First-principles data

bcc cesium was studied in MS2 (remark: from a calculation that gave no moduli), where its elastic stiffness c44 equals 1.4 GPa and its elastic stiffness c66 equals 1.4 GPa. Measurements on it find a C44 of 1.48 GPa (bcc, single crystal, 78 K).
Cu2 Pd3 (R-3m) was studied in SevenNet-l3i5 (machine-learned potential), where its elastic stiffness c44 equals 47.95 GPa, its Voigt-Reuss-Hill Poisson ratio ν_VRH equals 0.356, its longitudinal acoustic velocity (polycrystalline average) equals 4.839 km/s, its speed of sound (shear waves, polycrystal) equals 2.288 km/s and its θ_D^el equals 316.9 K.
Within DFT-PBEsol, Cu1 Hg2 In1 Se4 (I-4) is found to have an elastic stiffness c44 of 26.34 GPa, a Voigt-Reuss-Hill Poisson ratio ν_VRH of 0.356, a longitudinal acoustic velocity (polycrystalline average) of 3.392 km/s, a speed of sound (shear waves, polycrystal) of 1.604 km/s and a θ_D^el of 180.6 K.
Ag2 Mg1 Mo1 Se4 (I-4) was studied in DFT-PBEsol (remark: not the ground state), where its elastic stiffness c44 equals 13.45 GPa, its largest local spin magnetic moment μ_spin equals 1.270 μ_B, its Voigt-Reuss-Hill Poisson ratio ν_VRH equals 0.410, its longitudinal acoustic velocity (polycrystalline average) equals 3.638 km/s, its speed of sound (shear waves, polycrystal) equals 1.419 km/s and its θ_D^el equals 162.9 K.
Ba1 Ga2 Y1 Zn2 (P-3m1) was studied in SevenNet-l3i5 (machine-learned potential), where its elastic stiffness c44 equals 11.38 GPa, its Voigt-Reuss-Hill Poisson ratio ν_VRH equals 0.336, its longitudinal acoustic velocity (polycrystalline average) equals 3.431 km/s, its speed of sound (shear waves, polycrystal) equals 1.706 km/s and its θ_D^el equals 195.8 K.
Within SevenNet-0 (machine-learned potential), AgAlSiSe4 (I-4) is found to have an elastic stiffness c44 of 22.19 GPa, a Voigt-Reuss-Hill Poisson ratio ν_VRH of 0.293, a longitudinal acoustic velocity (polycrystalline average) of 3.499 km/s, a speed of sound (shear waves, polycrystal) of 1.893 km/s and a θ_D^el of 213.4 K.